{"compound": "Ba3IrO6", "space_group": "No. 225", "method": "r2SCAN", "pressure derivative of the band gap [meV/GPa]": -7.7, "calculated ∂Eg/∂(ln V) [eV]": 0.81, "calculated hydrostatic deformation potential of the lowest direct gap (dE/d ln V) [eV]": 0.75, "fractional change in magnetic moment per fractional change in volume": 0.11, "hydrostatic bulk modulus [GPa]": 104}
{"compound": "RbCrO3Cl", "space_group": "No. 14", "method": "r2SCAN", "pressure derivative of the band gap [meV/GPa]": -34.4, "calculated ∂Eg/∂(ln V) [eV]": 0.52, "calculated hydrostatic deformation potential of the lowest direct gap (dE/d ln V) [eV]": 0.56, "hydrostatic bulk modulus [GPa]": 15.0}
{"compound": "AgIn5Se8", "space_group": "P-42m", "method": "r2SCAN+rVV10", "pressure derivative of the band gap [meV/GPa]": 26.8, "calculated ∂Eg/∂(ln V) [eV]": -0.90, "calculated hydrostatic deformation potential of the lowest direct gap (dE/d ln V) [eV]": -0.13, "hydrostatic bulk modulus [GPa]": 33.4}
{"compound": "Li2PdP2O7", "space_group": "No. 74", "method": "r2SCAN", "pressure derivative of the band gap [meV/GPa]": -31.1, "calculated ∂Eg/∂(ln V) [eV]": 0.85, "calculated hydrostatic deformation potential of the lowest direct gap (dE/d ln V) [eV]": 0.68, "hydrostatic bulk modulus [GPa]": 27.3}